Computed values

compound; symmetry; theory; remark; net magnetic moment [μB per formula unit]
V2HfWS8; Pmm2; rVV10; another spin order may be lower; 1.44
DyAu2Al2; P4/nmm; r2SCAN meta-GGA; other calculations of this phase find no net moment; 4.68